First-principles data

crystal  space group  functional  remark  result
tetragonal Hf₂As₃S  P4mm  LDA  -  cell volume (6 atoms) 105.6 Å³
hexagonal Sc₂GeO  P6₃/mmc  HSE06  -  cell volume 119.2 Å³; number of atoms in the cell 8
trigonal MgPa₂O₆  P3̄m1  HSE06  -  cell volume 111.2 Å³; number of formula units Z 1
Pt5Ag  P-62m  optB88-vdW  -  cell volume (Z = 1) 97.04 Å³
Ti3NbSi8  Cm  PBE  -  cell volume (24 atoms) 348.5 Å³
MoMnIrGe  Imm2  PBEsol  doubtful  cell volume (Z = 2) 109.1 Å³; volume per atom 13.64 Å³
orthorhombic MgZn  Pmmn  PBE  -  cell volume 73.94 Å³; number of formula units Z 2
monoclinic Sn₇Ge₅Pb₂  Cm  PET-MAD-S 1.6 (machine-learned potential)  -  cell volume 887.7 Å³; number of formula units Z 2
cubic europium hexaboride  Pm3̄m  PBEsol  -  cell volume (Z = 1) 70.28 Å³
tetragonal Ti₂TaMn  P4/mmm  MACE-MPA-0 (machine-learned potential)  -  cell volume 61.14 Å³; number of formula units Z 1; volume per atom 15.29 Å³
tetragonal CsScTe₂  I4/mcm  r2SCAN  -  cell volume 660.3 Å³; number of atoms in the cell 16
PrNi2B2C  I4/mmm  SevenNet-l3i5 (machine-learned potential)  -  cell volume 138.2 Å³; number of formula units Z 2
Bi2WO6  Pca21  PBEsol  -  cell volume 491.0 Å³; number of atoms in the cell 36
tetragonal Tl₂MnSiSe₄  I4̄2m  PET-OMat-S (machine-learned potential)  not the ground state  cell volume (16 atoms) 439.5 Å³
hexagonal SrIn₂As₂  P6₃/mmc  PBE0  -  cell volume 284.1 Å³; number of formula units Z 2
orthorhombic Ti₂Mn₃Al  Cmmm  PET-OMat-S (machine-learned potential)  -  cell volume 159.5 Å³; number of atoms in the cell 12
monoclinic copper(II) tetrachlorogallate  P2₁/c  r2SCAN+U+rVV10  -  cell volume (22 atoms) 559.0 Å³
Y2Pt3Si  R-3m  PET-OMat-S (machine-learned potential)  -  cell volume (hexagonal axes) 329.2 Å³; number of formula units Z 3
cubic lithium arsenide  Fm3̄m  r2SCANh  -  cell volume 226.9 Å³; number of atoms in the cell 16
alpha-lanthanum dicarbide  -  PET-OMAD-S (machine-learned potential)  -  cell volume 99.41 Å³; number of formula units Z 2
monoclinic Sc₄InAlN₆  C2/m  PBEsol  -  cell volume 262.5 Å³; number of atoms in the cell 24; volume per atom 10.94 Å³
rhombohedral LaFe₃  R3̄m  r2SCAN  -  cell volume (hexagonal axes, 36 atoms) 607.7 Å³
Zn  Fm-3m  PBEsol  -  cell volume 56.45 Å³; number of atoms in the cell 4
tetragonal Rb₂Cd₂PBi  P4mm  PBEsol  -  cell volume (Z = 1) 184.8 Å³